Calculated properties

Compound	Symmetry	System	Method	Remark	Result
C4H8MnN2O6	#15	-	r2SCAN+U+rVV10	-	vib. free energy (50 K) 188 meV atom⁻¹; vib. free energy (100 K) 187 meV atom⁻¹; vib. free energy (200 K) 179 meV atom⁻¹; vib. free energy (298 K) 166 meV atom⁻¹; vib. free energy (600 K) 104 meV atom⁻¹; vib. free energy (1000 K) -18 meV atom⁻¹
AlW3Zr2	#38	-	r²SCAN	-	formation enthalpy -0.20 eV atom⁻¹
ordered Hf0.75Zr0.25O2	#121	Al-for-Hf substitution (AlHf), site 2a: 0 0 0	r2SCAN with HSE06 band edges	-	(-/+) defect level above the top of the valence band 1.38 eV; (-/+) defect level below the bottom of the conduction band 4.77 eV
BaPTe3	#14	temperature: 900, bands: hse06, carriers: holes, doping: 19	perturbation theory (r2SCAN)	-	high-frequency dielectric constant used as input to AMSET 7.8
CaCuGe2Ru	#119	-	r²SCAN	-	formation enthalpy -0.43 eV atom⁻¹
Ga(010)/SrHfO3(001)	-	-	r2SCAN+rVV10	this method failed a lab check: a work of adhesion's change between two substrates	ideal work of separation (W_sep) 1.25 J/m^2; W_ad (capped at 2γ_metal) 1.25 J/m^2; contact angle (CA) 93 degrees
ordered Ba0.25Ca0.75CO3	#155	-	r²SCAN	-	powder SHG coefficient 1.06 pm/V; d_max for E(2ω) ∥ E(ω) 1.53 pm/V; Miller δ 0.251 pm/V
Cs2GeF6	Fm-3m	electrons	r2SCAN+SOC	-	thermopower S with 1e+18 carriers/cm³ at 600 K -518 μV K⁻¹; thermopower S with 1e+19 carriers/cm³ at 600 K -322 μV K⁻¹; thermopower S with 1e+20 carriers/cm³ at 600 K -142 μV K⁻¹
BaCu2S4Si	#23	(001) face	r²SCAN	-	surface energy σ 0.33 J/m^2
RbCoScCl6	C2	-	r2SCAN+U+rVV10	-	formation enthalpy -1.94 eV atom⁻¹
Mg2N4ReSr	#31	-	r²SCAN	-	Mg quadrupolar coupling magnitude 4.72 MHz; highest ν_NQR(Mg) 1.41 MHz; electric field gradient V_zz at Re 11.2 ×10²¹ V/m²; quadrupole asymmetry parameter for rhenium 0.27; Re quadrupolar coupling magnitude 524 MHz; highest ν_NQR(Re) 155 MHz
Ca2Cu3Ge5	#72	-	r²SCAN	-	atomic volume 17.9 Å³ per atom
AlGa2Sc6	#71	-	r²SCAN	-	3d orbital population per Sc atom (occupied states) 1.8; DOS-weighted average of E − E_F over occupied Sc 3d states -1.18 eV; 4s orbital population per Ga atom (occupied states) 1.2; DOS-weighted average of E − E_F over occupied Ga 4s states -6.53 eV; 4p orbital population per Ga atom (occupied states) 2.8; DOS-weighted average of E − E_F over occupied Ga 4p states -2.04 eV
ZrAuRh	I4mm	-	r²SCAN	-	density of states N(E) averaged over approximately E_F ± 0.2 eV 0.591 states/eV per atom; mean Fermi velocity ⟨v_F⟩ 3.036 10⁵ m/s; C11 186.0 GPa; C12 196.2 GPa; C13 125.8 GPa; C33 240.8 GPa
B2Co2RuSm	#65	(010) face	r²SCAN	-	surface energy σ 2.39 J/m^2
Cr2Te2S	Pbcn	(100) surface	r2SCAN+rVV10	-	surface energy σ 0.66 J/m^2
Co4Li3O8	#166	-	r2SCAN+SOC	-	MAE/V 0.50 MJ/m³; magnetocrystalline energy 0.40 meV per magnetic atom
C7Y4	#14	Y vacancy (VY), 4e site at (0.05, 0.16, 0.16), most favorable growth conditions for the defect	r2SCAN with HSE06 band edges	further charges may be stable	formation energy (E_F = E_g/2) 5.46 eV
NaPaO3	R3c	-	HSE	-	calculated band gap 5.14 eV
N6Sr	#70	-	HSE	-	lowest optical phonon frequency at Γ (imaginary shown as negative) 64.91 cm⁻¹
NbRu4V3	#123	-	r²SCAN	-	Fermi-level DOS projected onto Nb 4d orbitals (per eV per Nb atom) 0.58; Fermi-level DOS projected onto V 3d orbitals (per eV per V atom) 1.22; Fermi-level DOS projected onto Ru 4d orbitals (per eV per Ru atom) 0.47
Ba2CeFeO6	Fm-3m	-	r2SCAN+U	-	lightness in the CIE L*a*b* color space 49; CIE 1976 a* coordinate -6; yellowness (b*) -8; C* 10
CaIrCuZn	R3m	-	HSE	-	density of states N(E) averaged over approximately E_F ± 0.2 eV 0.344 states/eV per atom; mean Fermi velocity ⟨v_F⟩ 6.437 10⁵ m/s
Ba2N6Re2Sr	#12	-	r²SCAN	-	r2SCAN E_g w/o SOC 1.98 eV